DFT results

a photodiode's simulation (drift-diffusion, with HSE06's gap and AMSET on r²SCAN's bands) gives K4Hf5O12 (P-3m1) a PD bandwidth of 0.78 GHz, a bandwidth × quantum efficiency of 0.01 GHz, a saturation current density J$_{sat}$ of 295.5 A/cm² and a quantum efficiency η at λ = 248 nm of 2 %. a photodiode's simulation (drift-diffusion, with HSE06's gap and AMSET on r²SCAN's bands) predicts that SrGa2Te4 (Cccm) has a PD bandwidth of 10.71 GHz, a bandwidth × quantum efficiency of 10.71 GHz, a saturation current density J$_{sat}$ of 708.4 A/cm² and a quantum efficiency η at λ = 213 nm of 100 %. a photodiode's simulation (drift-diffusion, with HSE06's gap and AMSET on r²SCAN's bands) predicts that Cu$_2$ZnSiSe$_2$S$_2$ (C2) has a PD bandwidth of 27.62 GHz, a bandwidth × quantum efficiency of 21.436 GHz, a saturation current density J$_{sat}$ of 5952.4 A/cm² and a quantum efficiency η at λ = 470 nm of 78 %.